{"compound": "Hf1 S2", "space_group": "Fd-3m", "system": "electrons", "method": "HSE06 with spin–orbit coupling", "Seebeck coefficient at 900 K (doping 1e+18 per cm³) [μV/K]": -574, "Seebeck coefficient at 900 K (doping 1e+19 per cm³) [μV/K]": -377, "Seebeck coefficient at 900 K (doping 1e+20 per cm³) [μV/K]": -192, "Seebeck coefficient at 900 K (doping 1e+21 per cm³) [μV/K]": -70}
{"compound": "Gd2 O14 S2 Te2 Zn1", "space_group": "P-1", "method": "r²SCAN", "site moments (Gd) [μB]": 6.87}
{"compound": "K3Ir2H9", "space_group": "P63/mmc", "method": "r²SCAN", "mean electron mass [m_e]": 1.10}
{"compound": "IrS2", "space_group": "Pnma", "system": "at 600 K", "method": "r²SCAN", "cubic forces at classical thermal displacements percent of harmonic": 16, "four phonon percent of heat carrying phonons scattering": 5, "tunnelling percent of conductivity": 2}
{"compound": "Cr1 Cu3 Li4 O8", "space_group": "R-3m", "method": "r2SCAN+U", "nearest neighbours (Cr–O) [Å]": 1.97, "nearest neighbours (Cu–O) [Å]": 2.00, "nearest neighbours (Li–O) [Å]": 2.10}
{"compound": "Pb2H2O2ClBr", "space_group": "P3m1", "method": "TASK", "onset of strong absorption (10 per μm) [eV]": 5.231, "reflectance at 589 nm [%]": 10.45, "refractive index at 589 nm": 1.956, "extinction coefficient at 589 nm": 0.000, "refractive index at 193 nm": 2.300, "extinction coefficient at 193 nm": 0.952}
{"compound": "Mg2 S1 Se3 Zn2", "space_group": "P3m1", "system": "-1% uniaxial strain parallel to [11-20]", "method": "r²SCAN", "mean transverse strain [%]": 0.306}
{"compound": "Al2 C1 V3", "space_group": "P4132", "method": "r²SCAN", "shear modulus [GPa]": 131, "Young's modulus [GPa]": 323}
{"compound": "Sr2CuGa", "space_group": "R3m", "system": "(11-20) surface, 8.7 Å film", "method": "HSE", "work function [eV]": 2.87}
{"compound": "Ruddlesden-Popper Ba2SnO4", "space_group": "I4/mmm", "system": "-1% uniaxial strain parallel to [110]", "method": "r2SCANh+SOC", "theoretical band gap [eV]": 4.31}
{"compound": "Ca4N2Se", "space_group": "Cmcm", "system": "at 5 GPa", "method": "HSE", "theoretical smallest direct gap [eV]": 2.034}
{"compound": "Lu2 O5 V1", "space_group": "C2/c", "method": "r2SCAN+U", "density [g/cm³]": 7.50, "energy above competing phases [meV/atom]": 79}
{"compound": "Cu4 Er3 Sn4", "space_group": "Immm", "method": "r²SCAN", "states at the Fermi level per eV per atom of its element (Er 5d)": 0.34, "states at the Fermi level per eV per atom of its element (Cu 3d)": 0.062, "states at the Fermi level per eV per atom of its element (Sn 5s)": 0.011, "states at the Fermi level per eV per atom of its element (Sn 5p)": 0.16}
{"compound": "Co3 Rh3 Ta2", "space_group": "Pmmm", "method": "r²SCAN", "mean field temperature [K]": 582, "Curie Weiss temperature [K]": 553, "magnon bandwidth [meV]": 490}
{"compound": "Cr3Pt", "space_group": "Pm-3n", "system": "(100) surface, ending in Cr over Cr2Pt", "method": "r²SCAN", "work function [eV]": 3.86}
{"compound": "Ca1 F5 Ga1", "space_group": "P212121", "method": "r²SCAN", "mean electron mass [m_e]": 0.63}
{"compound": "Mg3Ir2CuIn3", "space_group": "P-62m", "method": "r²SCAN", "interband ε2 (3 eV)": 13, "interband ε2 (5 eV)": 5.9}
{"compound": "K2BiNbO6", "space_group": "Fm-3m", "method": "r²SCAN", "density [g/cm³]": 5.84, "energy above competing phases [meV/atom]": 28, "cohesive energy [eV/atom]": 4.73}
{"compound": "Al1 Ge1 Ru2", "space_group": "Pmma", "method": "r²SCAN", "states at the Fermi level per eV per atom of its element (Ru 4d)": 0.79, "states at the Fermi level per eV per atom of its element (Al 3p)": 0.11, "states at the Fermi level per eV per atom of its element (Ge 4s)": 0.055, "states at the Fermi level per eV per atom of its element (Ge 4p)": 0.11}
{"compound": "Ca3Ga2Ge4O14", "space_group": "C2", "method": "r²SCAN", "distance to the next valence band [eV]": 0.09}
{"compound": "In1 Pt7", "space_group": "Fm-3m", "method": "rVV10", "remark": "doubtful", "density of states within about 0.2 eV of the Fermi level [states/eV per atom]": 1.122}
{"compound": "Co1 Mn1 P2 Zr1", "space_group": "I-4m2", "method": "r²SCAN", "remark": "metallic, and in good metals electrons carry most of the heat", "bulk over shear modulus": 1.75, "longitudinal sound speed [km/s]": 7.35, "transverse sound speed [km/s]": 4.19, "mean sound speed [km/s]": 4.66, "Debye temperature [K]": 593, "minimum lattice thermal conductivity [W/(m K)]": 1.6}
{"compound": "TmYb2(BO3)2", "space_group": "C2/m", "method": "r²SCAN", "remark": "4f levels left out", "theoretical band gap [eV]": 0.00}
{"compound": "Al5 Ba2 Ca3 Sn1", "space_group": "P-6m2", "method": "r²SCAN", "resistivity times mean free path along worst axis [×10⁻¹⁶ Ω m²]": 105}
{"compound": "Ge3 Si1 Zr4", "space_group": "Pm", "method": "r²SCAN", "mean Bader charge (Zr) [e]": 1.35, "mean Bader charge (Ge) [e]": -1.35, "mean Bader charge (Si) [e]": -1.34}
{"compound": "Ge1 O2 Sn1 Sr6", "space_group": "Fm-3m", "method": "LDA", "theoretical band gap [eV]": 0.00}
{"compound": "Ga2 S3 Te2", "space_group": "C2/m", "method": "r2SCAN+D3(BJ)", "volume [Å³/atom]": 25.8}
{"compound": "Tl(NO3)2", "space_group": "P1", "method": "HSE", "theoretical band gap [eV]": 3.65}
{"compound": "Al1 In1 Pt6", "space_group": "P4/mmm", "method": "HSE", "theoretical band gap [eV]": 0.00}
{"compound": "Pb3 Rh2 Sn1", "space_group": "Pn-3m", "method": "GGA-PBEsol", "energy of formation [eV/atom]": -0.11}
{"compound": "Ge2 Sb2 Ta1 Ti1", "space_group": "P4mm", "method": "r²SCAN", "theoretical band gap [eV]": 0.00}
{"compound": "Cl4 Fr3 Na1", "space_group": "Amm2", "method": "r2SCAN+rVV10", "electron mass (along a) [m_e]": 0.39, "electron mass (along b) [m_e]": 0.41, "electron mass (along c) [m_e]": 0.41}